r²SCAN run on Rh₃ScSi₂ [Imma, #74] finished: atomic volume = 15 A^3/atom
r²SCAN run on Al₅Mg₇Ba [Imm2, #44] finished: reflectivity (450 nm) = 77 %, reflectivity (550 nm) = 77 %, reflectivity (633 nm) = 77 %, reflectivity (650 nm) = 77 %